[PET-OMat-S+D3(BJ) (machine-learned potential)] In3Al3SbP5 (No. 8): conventional cell volume = 577.6 Å³, number of atoms in the cell = 24